First-principles data

HSE06 gives hexagonal ZnAuSb (zinc gold antimonide) (P6_3mc, No. 186) a calculated bandgap energy of 0.0 eV.

HSE06 gives monoclinic C11H22N2S4 (P2_1, No. 4) a calculated bandgap energy of 4.1 eV.

HSE06 predicts that EuNiPH (P4/nmm) has a calculated bandgap energy of 0.0 eV.

r²SCAN+rVV10 predicts that Cs2LaLuS4 (P-3m1) has a calculated bandgap energy of 2.5 eV.

HSE06 predicts that monoclinic CsRb3Br8 (cesium rubidium bromide) (Cm, No. 8) has a calculated bandgap energy of 2.6 eV.

HSE06 gives trigonal HgInI (mercury indium iodide) (P3m1, No. 156) a calculated bandgap energy of 0.0 eV.

optB86b-vdW predicts that Mo2IrNi (Pmm2) has a calculated bandgap energy of 0.0 eV.

r2SCAN predicts that tetragonal intermetallic Ti4ZnBi2 (I4/mcm, No. 140) has a calculated bandgap energy of 0.0 eV.

HSE06 gives Hf3Ni3Ge2Si (P-62m) (+3.6% biaxial strain in the (10-10) plane) a calculated bandgap energy of 0.0 eV.

PBEsol gives monoclinic Pb3Sn3Se4Te2 (C2/m, No. 12) (under +4.5% shear between [010] and [001]) a calculated bandgap energy of 0.0 eV.

HSE12 gives orthorhombic intermetallic Ca3YLu2Rh6 (Cmmm, No. 65) a calculated bandgap energy of 0.0 eV.

HSE06 gives TlCdSbS3 (Pmn21) a calculated bandgap energy of 2.4 eV.

r2SCAN predicts that orthorhombic TlPaWO6 (thallium protactinium tungsten oxide) (Imma, No. 74) has a calculated bandgap energy of 2.5 eV.

HSE06 gives BaMgB2O5 (C2) a calculated bandgap energy of 6.2 eV.

HSE12 predicts that trigonal ZnSbP (P3m1, No. 156) has a calculated bandgap energy of 0.0 eV.

HSE06 predicts that Ba3CdTe2O9 (P-3m1) has a calculated bandgap energy of 0.0 eV.

HSE06 gives trigonal NiWSe2Cl2 (P3m1, No. 156) a calculated bandgap energy of 1.5 eV.

r2SCAN gives tetragonal intermetallic Sc3MgZn2 (P4/mmm, No. 123) a calculated bandgap energy of 0.0 eV.

HISS predicts that rhombohedral intermetallic W3Mo (R-3m, No. 166) has a calculated bandgap energy of 0.0 eV.

PBEsol predicts that tetragonal YCuSi (yttrium copper silicide) (P4/nmm, No. 129) has a calculated bandgap energy of 0.0 eV.

HSE06 predicts that tetragonal Na2AgAsS4 (I-4, No. 82) has a calculated bandgap energy of 2.1 eV.

DD-r²SCANH with spin-orbit coupling predicts that Mg4HgS5 (R3m) has a calculated bandgap energy of 3.0 eV.

As measured, unstrained YFe2Ge2 (ThCr2Si2 type, I4/mmm) has a band gap of 0 eV (a metal, no gap). r2SCAN gives tetragonal YFe2Ge2 (yttrium iron germanide) (I4/mmm, No. 139) (+0.75% (001) biaxial strain) (remark: doubtful: it relaxed to a cell whose proportions differ from the given one's by over 8%) a calculated bandgap energy of 0.0 eV.

HSE06 gives orthorhombic Ca6TeS4 (Cmcm, No. 63) a calculated bandgap energy of 0.0 eV.

HSE06 gives trigonal CaCu2Se2 (calcium copper selenide) (P-3m1, No. 164) a calculated bandgap energy of 1.9 eV.

HISS gives a slab model of the (110) surface of intermetallic MoNi2Zn (thickness of about 7 Å, with substitution of the outermost Mo by Ti) a calculated bandgap energy of 0.0 eV.

HSE06 gives orthorhombic CsLa2AgS4 (cesium lanthanum silver sulfide) (Cmcm, No. 63) a calculated bandgap energy of 2.4 eV.

HSE06 gives the (100) surface of FrK2NbO4 (I-42m) (16.2 Å film) a calculated bandgap energy of 4.3 eV.

HSE06 gives tetragonal intermetallic Co2PdPt9 (P4/mmm, No. 123) a calculated bandgap energy of 0.0 eV.

evGW0@PBEsol predicts that Li2MgI4 (P2/m) has a calculated bandgap energy of 4.1 eV.

HSE06 predicts that trigonal intermetallic In7Sn2 (P-31m, No. 162) (+0.8% (11-20) biaxial strain) has a calculated bandgap energy of 0.0 eV.

HSE06 gives RuPSe (P21/c) (on the lattice of RuAsSe) a calculated bandgap energy of 0.8 eV.